First-principles data

Formula	Space group	Method	Result
HfZrTa2NbC5	Imm2	PET-OMAD-S (machine-learned potential)	volume of the conventional unit cell 229.9 Å³; number of atoms in the cell 20
Tl$_{11}$AuK$_{2}$Cs$_{6}$	R-3c, #167	r²SCAN	volume of the conventional unit cell (hexagonal axes) 5267 Å³; number of formula units Z 6; volume per atom 43.89 Å³
AgRhCa$_{2}$N	P4/mmm, #123	LDA	volume of the conventional unit cell (5 atoms) 89.36 Å³
cadmium monoxide	Fm-3m, #225	LDA	volume of the conventional unit cell 99.34 Å³; number of formula units Z 4; volume per atom 12.42 Å³
K$_{2}$SbNbO$_{6}$	Fm-3m, #225	PBE	volume of the conventional unit cell (Z = 4) 531.7 Å³
La2Pd3ZnSi4	P-4m2	r²SCAN	volume of the conventional unit cell 183.7 Å³; number of atoms in the cell 10; volume per atom 18.37 Å³
AgZnSrBa	F-43m, #216	WC	volume of the conventional unit cell (Z = 4) 453.4 Å³; volume per atom 28.34 Å³
wurtzite AlAs	P63mc	PET-OMAD-S (machine-learned potential)	volume of the conventional unit cell 91.57 Å³; number of atoms in the cell 4; volume per atom 22.89 Å³
HgZn$_{3}$Cd$_{2}$S$_{5}$Te	P1, #1	PBEsol	volume of the conventional unit cell 278.7 Å³; number of atoms in the cell 12; volume per atom 23.22 Å³
ZrHfN	P3m1, #156	r²SCAN	volume of the conventional unit cell 47.85 Å³; number of atoms in the cell 3; volume per atom 15.95 Å³
B2 ZnSc	-	r2SCAN+rVV10	volume of the conventional unit cell (Z = 1) 36.54 Å³
GeSi$_{3}$O$_{8}$	Cmmm, #65	SevenNet-0 (machine-learned potential)	volume of the conventional unit cell 202.3 Å³; number of formula units Z 2
manganese fluosilicate	P-31c, #163	r2SCAN+U	volume of the conventional unit cell (16 atoms) 185.8 Å³
SnHf$_{4}$C$_{2}$P	P-6m2, #187	r²SCAN	volume of the conventional unit cell (Z = 1) 130.2 Å³
Nb$_{3}$TeSe$_{2}$Cl$_{3}$	Cm, #8	r2SCAN+rVV10	volume of the conventional unit cell 397.8 Å³; number of atoms in the cell 18
Cu$_{5}$Ta	P-62m, #189	OFR2	volume of the conventional unit cell 74.85 Å³; number of atoms in the cell 6